{"compound": "Al7YN8", "space_group": "Cm", "method": "r²SCAN", "cell volume (Z = 2) [Å³]": 360.3}
{"compound": "CaMg2Tb2Mn13", "space_group": "R-3m", "method": "GGA-PBE", "cell volume (hexagonal axes, Z = 3) [Å³]": 841.3}
{"compound": "Mg6ZnS7", "space_group": "R-3m", "method": "PET-OMat-S+D3(BJ) (machine-learned potential)", "cell volume (hexagonal axes, Z = 3) [Å³]": 711.5, "volume per atom [Å³]": 16.94}
{"compound": "AlInZrLu", "space_group": "P4mm", "method": "GGA-PBEsol", "cell volume [Å³]": 84.10, "number of formula units Z": 1}
{"compound": "SrAl2S2Se2", "space_group": "Cccm", "method": "LDA", "cell volume [Å³]": 662.3, "number of atoms in the cell": 28}
{"compound": "Fe53P", "space_group": "R32", "method": "r²SCAN", "cell volume (hexagonal axes, 162 atoms) [Å³]": 1973, "volume per atom [Å³]": 12.18}
{"compound": "SnFe4Se3S2", "space_group": "P4/nmm", "method": "r2SCAN+rVV10", "cell volume (Z = 2) [Å³]": 424.6}
{"compound": "ordered Sn0.5Ge1.5SiN4", "space_group": "Pm", "method": "GGA-PBEsol", "cell volume [Å³]": 172.2, "number of atoms in the cell": 14, "volume per atom [Å³]": 12.30}